r2SCAN gives magnesium iridium boride (MgIr4B3) in Pmmm a volume per atom of 11.8 A^3/atom.
r2SCAN gives chalcopyrite-ordered InGaAs2 a volume per atom of 25.5 A^3/atom.
r²SCAN+rVV10 predicts that NaCaTiTaO6 in Pc has a volume per atom of 11.3 A^3/atom.
r2SCAN gives scandium niobate in P2_1/c a volume per atom of 11.9 A^3/atom.